DFT results

V3Fe3Al2 intermetallic (space group R3m, #160)
functional: DFT (r2SCAN)
slope of ln(magnetic moment) vs. ln(volume): 4.41
modulus of hydrostatic compression: 180 GPa

nickel manganese telluride (NiMnTe) (space group F-43m, #216)
functional: DFT (r2SCAN)
slope of ln(magnetic moment) vs. ln(volume): 0.03
modulus of hydrostatic compression: 104 GPa

WCr2Rh9 (space group R3m)
functional: DFT (r2SCAN)
slope of ln(magnetic moment) vs. ln(volume): 1.56
modulus of hydrostatic compression: 256 GPa

BaPdSbO6 (space group P312)
functional: DFT (r2SCAN)
slope of ln(magnetic moment) vs. ln(volume): 0.08
modulus of hydrostatic compression: 88.9 GPa

La2Mg4FeCu intermetallic (space group Amm2, #38)
functional: DFT (r2SCAN)
slope of ln(magnetic moment) vs. ln(volume): 1.05
modulus of hydrostatic compression: 45.9 GPa

Sc8InAl2 (space group Immm)
functional: DFT (r2SCAN)
slope of ln(magnetic moment) vs. ln(volume): 0.34
modulus of hydrostatic compression: 65.1 GPa

zirconium vanadium silicide (Zr2VSi2) (space group P4/mbm, #127)
functional: DFT (r2SCAN)
slope of ln(magnetic moment) vs. ln(volume): 3.07
modulus of hydrostatic compression: 143 GPa

calcium iron oxide (Ca2Fe2O7) (space group Imma, #74)
functional: r²SCAN+U
slope of ln(magnetic moment) vs. ln(volume): 0.96
modulus of hydrostatic compression: 146 GPa

Zr3V2Ga3 intermetallic (space group P63/mcm, #193)
functional: DFT (r2SCAN)
slope of ln(magnetic moment) vs. ln(volume): 2.38
modulus of hydrostatic compression: 113 GPa

FeCoGe4 (space group Cmmm)
functional: DFT (r2SCAN)
slope of ln(magnetic moment) vs. ln(volume): 1.77
modulus of hydrostatic compression: 116 GPa

Hf3MnFe8 intermetallic (space group R3m, #160)
functional: DFT (r2SCAN)
slope of ln(magnetic moment) vs. ln(volume): 0.92
modulus of hydrostatic compression: 156 GPa

ZrNi4Pt intermetallic (space group F-43m, #216)
functional: DFT (r2SCAN)
slope of ln(magnetic moment) vs. ln(volume): 1.99
modulus of hydrostatic compression: 216 GPa

gadolinium rhodium silicide (GdRh3Si2) (space group P6/mmm, #191)
functional: DFT (r2SCAN)
slope of ln(magnetic moment) vs. ln(volume): 0.08
modulus of hydrostatic compression: 186 GPa

barium yttrium cobalt phosphide (BaYCo4P4) (space group P4/mmm, #123)
functional: DFT (r2SCAN)
slope of ln(magnetic moment) vs. ln(volume): 1.80
modulus of hydrostatic compression: 104 GPa

CoMn2Ti3(PO4)6 (space group P1)
functional: r²SCAN+U
slope of ln(magnetic moment) vs. ln(volume): 0.00
modulus of hydrostatic compression: 128 GPa

MoCo4Pt intermetallic (space group F-43m, #216)
functional: DFT (r2SCAN)
slope of ln(magnetic moment) vs. ln(volume): 1.01
modulus of hydrostatic compression: 228 GPa

MoCrMn4 intermetallic (space group F-43m, #216)
functional: DFT (r2SCAN)
slope of ln(magnetic moment) vs. ln(volume): 1.46
modulus of hydrostatic compression: 88.3 GPa

SmRu2 intermetallic (space group Fd-3m, #227)
functional: DFT (r2SCAN)
remark: 4f moments left out
slope of ln(magnetic moment) vs. ln(volume): 5.30

platinum chromium telluride (PtCr2Te6) (space group P-31m, #162)
functional: r²SCAN+rVV10
slope of ln(magnetic moment) vs. ln(volume): 0.33
modulus of hydrostatic compression: 34.9 GPa